Computed values

Crystal  Symmetry  Functional  Result
monoclinic FeNi3Ge4  Pm, #6  PBEsol  volume of the unit cell 104.2 Å³; number of formula units Z 1; volume per atom 13.02 Å³
alpha-Si3N4  P31c  PET-OMat-S (machine-learned potential)  cell volume 298.7 Å³; number of formula units Z 4
AgSc6S4  Cmcm  r2SCAN  unit cell volume (44 atoms) 838.2 Å³
tetragonal Ga5P2As2Sb  I-4m2, #119  PET-OMAD-S (machine-learned potential)  unit cell volume 453.4 Å³; number of formula units Z 2
rhombohedral SiGe  R-3m, #166  GFN1-xTB (tight binding)  unit cell volume (hexagonal axes, 12 atoms) 278.0 Å³; volume per atom 23.17 Å³
tetragonal Na3Mn2F7  I4/mmm, #139  PBE+U  conventional cell volume 356.9 Å³; number of formula units Z 2; volume per atom 14.87 Å³
tetragonal LiAg2TaSe4  I-4, #82  PBEsol  unit cell volume (16 atoms) 402.5 Å³
tetragonal Ba3NiO5  I4/mcm, #140  r2SCAN  cell volume (36 atoms) 612.7 Å³; volume per atom 17.02 Å³